First-principles data

compound & symmetry & theory & calculated density [g/cc] & E_coh [eV/atom] & density of states at the Fermi level [per eV per atom] \\
\hline
WNi3P4 & P21/m & r2SCAN+rVV10 & 7.84 & 5.11 & 0.354 \\